First-principles data

* MgNiSb [I4/mmm]: r2SCAN+rVV10 unit-cell volume 234.5 Å³, number of formula units Z 4
* Rb₄CuCo₂O₇ [P-1]: r2SCAN+U unit-cell volume 273.1 Å³, number of formula units Z 1